When RuNiSrGe₂ (space group #119) (biaxially strained by +1.5% in the (001) plane) is calculated with r2SCAN, the lattice constant a is 4.138 Å, the lattice constant c is 10.95 Å, the density is 6.954 g/cm³, the mean distance to the nearest neighbour is 2.589 Å, the shortest distance from Ru to its first shell of neighbours is 2.415 Å and the longest distance from Ru to its first shell of neighbours is 2.415 Å. When InAsO₃ (space group #160) (T/K = 600) is calculated with r2SCAN, the frequency below which heat is carried in 100 nm grains (50%) is 61 cm-1 and the frequency below which heat is carried in 100 nm grains (90%) is 128 cm-1. When CdP₂O₆ (space group #15) is calculated with r2SCAN, the elastic constant (C46) is -8.0 GPa. We ran r2SCAN on Y2CrZnC (space group P4/mmm) and found that its resistivity times mean free path along worst axis is 32.1 ×10⁻¹⁶ Ω m² and its spin polarisation of current is 27 %. We ran r2SCAN on Pd₆FeMg (space group #123) (remark: metallic, and in good metals electrons carry most of the heat) and found that its bulk over shear modulus is 3.05, its longitudinal sound speed is 4.78 km/s, its transverse sound speed is 2.28 km/s, its mean sound speed is 2.57 km/s, its Debye temperature is 311 K and its minimum lattice thermal conductivity is 0.86 W/(m K). We ran r2SCAN on the TmNaS₂(101̄4) surface (space group #166) (S-terminated, with NaTm beneath) (remark: 4f levels left out) and found that its theoretical gap at face is 2.74 eV. We ran r2SCAN+rVV10 on a film of tetragonal copper indium diselenide (103) on tetragonal copper aluminum ditelluride (103), fit 2 and found that its work of separation is 1.40 J/m², its shortest distance across is 2.42 Å and its interface dipole is -0.27 eV. When TiGeMoO₆ (space group #163) (T/K = 300) is calculated with r2SCAN+U, the median free path (heat carriers) is 31 nm, the median speed (heat carriers) is 3.9 km/s and the median lifetime (heat carriers) is 6.8 ps.